* Cu₃SbS₃ in P2₁2₁2₁, hole carriers: r2SCAN+SOC (remark: The undoped crystal's own electrons and holes change the coefficient by 10 μV/K or more up to 10¹⁸ per cm³ at 900 K, and the second set's often at heavier doping and lower temperature too. Those values hang on the gap, and on giving electrons and holes the same relaxation time. r2SCAN usually makes a gap too narrow. HSE06 gives these bands a gap of 1.93 eV) absolute Seebeck coefficient S(T = 600 K) at doping level N = 1e+18 cm⁻³ 683 μV K⁻¹, absolute Seebeck coefficient S(T = 600 K) at doping level N = 1e+19 cm⁻³ 485 μV K⁻¹, absolute Seebeck coefficient S(T = 600 K) at doping level N = 1e+20 cm⁻³ 294 μV K⁻¹, absolute Seebeck coefficient S(T = 600 K) at doping level N = 1e+21 cm⁻³ 129 μV K⁻¹
* PbCdGeO5 in C2/c: r2SCAN shifted to the HSE06 gap static index of refraction (electronic only) 2.04, ε_∞ 4.17, real refractive index (589 nm) 2.13, optical birefringence (λ → ∞) 0.033, Δn at 589 nm 0.029, direct absorption edge (α = 1 μm⁻¹) 2.66 eV
* C₈H₁₀N₄O₂ in P2₁/c: r2SCAN+rVV10 energy offset between the first and second valence bands 0.00 eV
* Y₄MgGa₃ in P4/mmm: r2SCAN Y 4d projected DOS at the Fermi level (states/eV per Y atom) 0.82, Ga 4s projected DOS at the Fermi level (states/eV per Ga atom) 0.041, Ga 4p projected DOS at the Fermi level (states/eV per Ga atom) 0.21
* Al₄SiC₄ in Pnma, temperature: 300: Boltzmann equation in r2SCAN+rVV10 r2SCAN BTE lattice thermal conductivity at 300 K, averaged over x, y and z 19.24 W/mK, lowest directional κ_L at 300 K (r2SCAN, phonon BTE) 18.58 W/mK, ratio of largest to smallest principal lattice thermal conductivity at 300 K from the phonon Boltzmann equation at the r²SCAN level 1.09, mean relative spectral width of the phonon modes at 300 K from Boltzmann transport theory at the r²SCAN level 2.02 %, coherence fraction κ_C/(κ_P + κ_C) at 300 K from r2SCAN BTE calculations 3.81 %
* KLiAgPS₄ in I-4: r2SCAN energy above hull (E_hull) 0.0 meV per atom, cohesive energy per atom 3.43 eV/atom, mass density 2.95 g/cm^3
* Pt₂AuTe₆ in P-31m: LDA mean atomic volume 24 A^3/atom
* KSn₂MoF₈ in P-1: r2SCAN+U mean atomic volume 17 A^3/atom
* Sc5As4Te in Immm: r2SCAN average volume of scandium atoms by Bader partitioning 11.3 Å^3, average volume of arsenic atoms by Bader partitioning 30.8 Å^3, average volume of tellurium atoms by Bader partitioning 34.8 Å^3
* Ra₃CdTa₂O₉ in P-3m1: r2SCAN energy above hull (E_hull) 0.0 meV per atom, cohesive energy per atom 6.12 eV/atom, mass density 9.55 g/cm^3, formation energy with SOC -2.987 eV/atom
* Ba₂Sc₃Sn₄ in P2₁/c: r2SCAN mean atomic volume 30 A^3/atom
* V₂W₃ in P-1: r2SCAN intensity reflection coefficient at 450 nm 55 %, intensity reflection coefficient at 550 nm 55 %, intensity reflection coefficient at 633 nm 58 %, intensity reflection coefficient at 650 nm 58 %